DFT results

Y₄ZnGa₃ [Imm2, #44]; HISS; electronic density of states near the Fermi level (within about 0.2 eV): 0.532 states/eV per atom
W3CrB4 [Imm2]; HSE06 hybrid DFT; electronic density of states near the Fermi level (within about 0.2 eV): 0.288 states/eV per atom
CaAuB [P6̄m2, #187]; r2SCAN+rVV10; electronic density of states near the Fermi level (within about 0.2 eV): 0.591 states/eV per atom
W₂S₃ [P2₁/m, #11], +1% biaxial strain in the (001) plane; GFN1-xTB (tight binding); electronic density of states near the Fermi level (within about 0.2 eV): 0.242 states/eV per atom; strain energy per atom: 1.735 meV/atom; average of the two in-plane principal stresses (tension taken as positive): 1.733 GPa
Ca₄YIn₅ [P4/mmm, #123]; DFT (PBEsol); electronic density of states near the Fermi level (within about 0.2 eV): 0.483 states/eV per atom; G_VRH: 22.91 GPa; Hill-averaged Young's modulus: 58.32 GPa; elastic constant C11: 53.43 GPa; elastic constant C12: 41.43 GPa; elastic constant C13: 33.90 GPa
Ru₃Rh [P6₃/mmc, #194]; DFT (PBEsol); electronic density of states near the Fermi level (within about 0.2 eV): 0.865 states/eV per atom
Nb₂Ru₅ [R3̄m, #166]; GAM; electronic density of states near the Fermi level (within about 0.2 eV): 1.317 states/eV per atom
V₂AlN [R3̄m, #166]; DFT (PBEsol); electronic density of states near the Fermi level (within about 0.2 eV): 1.009 states/eV per atom; mean Fermi speed: 2.634 10⁵ m/s; G_VRH: 52.66 GPa; Hill-averaged Young's modulus: 144.1 GPa; elastic constant C11: 330.1 GPa; elastic constant C12: 83.59 GPa
LaNiCuSi2 [P4/nmm], +0.5% biaxial strain in the (001) plane; r2SCAN meta-GGA; electronic density of states near the Fermi level (within about 0.2 eV): 0.372 states/eV per atom; strain energy per atom: 0.466 meV/atom; average of the two in-plane principal stresses (tension taken as positive): 0.958 GPa
Mo2RuNi, (100) film, about 8 Å thick ({110} on the underlying tetragonal axes), with Ag for the outermost Ni; BEEF-vdW; electronic density of states near the Fermi level (within about 0.2 eV): 1.031 states/eV per atom
FeCo4Zn2Sn [P4/mmm]; r2SCAN meta-GGA; electronic density of states near the Fermi level (within about 0.2 eV): 0.812 states/eV per atom; spin polarisation near the Fermi level: -53.21 %; highest spin magnetic moment among all atomic sites: 3.022 Bohr magnetons
Sc₄PtCu₂Ga (101̄0) surface [R3̄m, #166], 5.3 Å film; HSE06 hybrid DFT; electronic density of states near the Fermi level (within about 0.2 eV): 0.579 states/eV per atom